At the r²SCAN+U level, CuMn2O4 (I4_1/a, No. 88) shows a ρ of 5.35 g/cm3 and a density of states at the Fermi level of 0.46 per eV per atom. As measured, CuMn2O4 (Fd-3m) has a density of 5270 kg/m³.
At the r²SCAN level, CaAuAs (I4_1md, No. 109) shows a ρ of 7.51 g/cm3, a decomposition energy (negative if stable) of 84 meV per atom, an E_coh per atom of 3.70 eV atom⁻¹ and a density of states at the Fermi level of 0.27 per eV per atom.
At the PBE level, Ti2TaTe2 (I4/mmm, No. 139) shows a ρ of 7.70 g/cm3, a decomposition energy (negative if stable) of 48 meV per atom, an E_coh per atom of 5.23 eV atom⁻¹ and a density of states at the Fermi level of 0.54 per eV per atom.
According to vdW-DF-cx, CdGaS2Cl (P3m1) has a ρ of 4.20 g/cm3.
According to r²SCAN, ZrCrSi (Pnma) has a ρ of 5.77 g/cm3, a decomposition energy (negative if stable) of 25 meV per atom, an E_coh per atom of 5.25 eV atom⁻¹ and a density of states at the Fermi level of 0.58 per eV per atom.
According to r²SCAN+rVV10, Eu2SiO4 (C2/m) has a ρ of 6.88 g/cm3, a decomposition energy (negative if stable) of -42 meV per atom and an E_coh per atom of 6.28 eV atom⁻¹. Measurements on Eu2SiO4 (monoclinic, P21/c) find a density of 6.67 g/cm³ (single crystal, 293 K).
According to r²SCAN+rVV10, MnOCl (Pmmn, No. 59) has a ρ of 3.67 g/cm3, a decomposition energy (negative if stable) of 79 meV per atom, an E_coh per atom of 4.33 eV atom⁻¹ and a density of states at the Fermi level of 0.29 per eV per atom.
According to r²SCAN, Ca2P2S6 (P2_1/c, No. 14) has a ρ of 2.50 g/cm3, a decomposition energy (negative if stable) of -126 meV per atom and an E_coh per atom of 4.11 eV atom⁻¹.